First-principles data

Q: What does r2SCAN give for SmCo₁₂B₆ (R3̄m, no. 166)?
A: The site moments without 4f moments (Sm) is -0.09 μB and the site moments without 4f moments (B) is -0.07 μB.

Task: estimate the r²SCAN+U result for terbium chromate(V) (I4₁22, no. 98).
Answer: site moments without 4f moments (Cr) 0.80 μB